Calculations on ordered Ta0.5Nb0.5N (P3m1, #156) with r2SCAN yield a unit cell volume (12 atoms) of 156.7 Å³. With GFN1-xTB (tight binding), we obtain for Pd2Cu13 (P-1) a unit cell volume of 209.2 Å³ and a number of atoms in the cell of 15. With HSE06, we obtain for Au8Cd3 (C2/m) a unit cell volume of 399.9 Å³, a number of atoms in the cell of 22 and a volume per atom of 18.18 Å³. With r2SCAN+rVV10, we obtain for Tl3SeI (Cmcm, #63) a volume of the conventional unit cell (Z = 4) of 712.6 Å³. Calculations on Ti3Ag5 (Amm2) with EAM (force field) yield a cell volume (16 atoms) of 280.8 Å³. With PBEsol, we obtain for In3NPAs (P3m1) a volume of the unit cell of 136.2 Å³ and a number of formula units Z of 1. Calculations on Pd3Ga2 (P-3m1) with PBEsol yield a unit cell volume of 77.71 Å³ and a number of atoms in the cell of 5. Calculations on Cu5Au4Al (P-1, #2) with r2SCAN yield a unit cell volume of 142.3 Å³ and a number of atoms in the cell of 10. Calculations on BaPtZnIn (R3m, #160) with LDA yield a unit cell volume (hexagonal axes) of 299.7 Å³, a number of atoms in the cell of 12 and a volume per atom of 24.97 Å³. Calculations on CuInAl3GaO8 (R3m) with r2SCAN yield a volume of the conventional unit cell (hexagonal axes, 42 atoms) of 425.4 Å³. Calculations on HfTi2MnCo8 (R3m, #160) with r2SCAN yield a conventional cell volume (hexagonal axes, Z = 3) of 455.4 Å³ and a volume per atom of 12.65 Å³. With r2SCAN, we obtain for PbMg7Zn56O64 (Cm, #8) a cell volume V of 3052 Å³ and a number of atoms in the cell of 256.